Simulation summary

When Al2O6Te in P-31m is calculated with a calculation of effective masses (r²SCAN on HSE06's structure, without spin-orbit coupling), the hole effective mass in the lightest direction is 0.65 m_e, the hole effective mass in the heaviest direction is 8.86 m_e, the energy separation between the highest and second-highest valence bands at the VBM k-point is 0.60 eV, the smallest vertical gap to the next band up among states near the conduction band edge is 5.00 eV and the minimum VB1–VB2 splitting over states near the VBM is 0.34 eV.

When Cu2SiSe3 in Cc is calculated with a calculation of effective masses (r²SCAN on HSE06's structure, without spin-orbit coupling), the hole effective mass in the lightest direction is 0.32 m_e, the hole effective mass in the heaviest direction is 3.57 m_e, the energy separation between the highest and second-highest valence bands at the VBM k-point is 0.14 eV, the smallest vertical gap to the next band up among states near the conduction band edge is 0.79 eV, the minimum VB1–VB2 splitting over states near the VBM is 0.10 eV and the splitting between the spin-up and spin-down conduction band minima is 0.00 eV.

When Ba2O5Te in P4/mmm is calculated with a calculation of effective masses (r²SCAN on HSE06's structure, without spin-orbit coupling), the hole effective mass in the lightest direction is 1.74 m_e, the hole effective mass in the heaviest direction is 25.89 m_e, the energy separation between the highest and second-highest valence bands at the VBM k-point is 0.35 eV, the minimum vertical separation between the two lowest conduction bands near the CBM (r2SCAN) is 1.82 eV and the minimum VB1–VB2 splitting over states near the VBM is 0.29 eV.

When AsSbSiZn in Cc is calculated with r²SCAN, the hole effective mass in the lightest direction is 0.16 m_e, the hole effective mass in the heaviest direction is 0.46 m_e, the density of states effective mass of holes mdh is 0.30 m_e, the energy separation between the highest and second-highest valence bands at the VBM k-point is 0.16 eV, the minimum VB1–VB2 splitting over states near the VBM is 0.09 eV and the energy separation between the VBM and the opposite-spin valence band edge is 0.00 eV.

When HfS2Se in P-1 is calculated with a calculation of effective masses (r²SCAN on HSE06+D3's structure, without spin-orbit coupling), the hole effective mass in the lightest direction is 0.45 m_e, the hole effective mass in the heaviest direction is 3.40 m_e, the energy separation between the highest and second-highest valence bands at the VBM k-point is 0.18 eV, the smallest vertical gap to the next band up among states near the conduction band edge is 0.06 eV, the minimum VB1–VB2 splitting over states near the VBM is 0.02 eV and the splitting between the spin-up and spin-down conduction band minima is 0.00 eV.

When BeS in P42/mnm is calculated with a calculation of effective masses (r²SCAN on HSE06's structure, without spin-orbit coupling), the hole effective mass in the lightest direction is 0.59 m_e, the hole effective mass in the heaviest direction is 1.50 m_e, the energy separation between the highest and second-highest valence bands at the VBM k-point is 0.19 eV, the minimum vertical separation between the two lowest conduction bands near the CBM (r2SCAN) is 2.26 eV and the minimum VB1–VB2 splitting over states near the VBM is 0.00 eV.

We ran a calculation of effective masses (r²SCAN on HSE06's structure, without spin-orbit coupling) on double perovskite Ba2InO6Ta and found that its hole effective mass in the lightest direction is 2.13 m_e, its hole effective mass in the heaviest direction is 2.13 m_e, its energy separation between the highest and second-highest valence bands at the VBM k-point is 0.00 eV, its smallest vertical gap to the next band up among states near the conduction band edge is 0.00 eV, its minimum VB1–VB2 splitting over states near the VBM is 0.00 eV and its splitting between the spin-up and spin-down conduction band minima is 0.00 eV.

We ran a calculation of effective masses (r²SCAN on HSE06+D3's structure, without spin-orbit coupling) on NaSbSr in Pnma and found that its hole effective mass in the lightest direction is 0.34 m_e, its hole effective mass in the heaviest direction is 1.08 m_e, its energy separation between the highest and second-highest valence bands at the VBM k-point is 0.05 eV, its smallest vertical gap to the next band up among states near the conduction band edge is 0.00 eV, its minimum VB1–VB2 splitting over states near the VBM is 0.00 eV and its direction-averaged effective mass of electrons or holes, whichever is heavier (r2SCAN) is 0.56 m_e.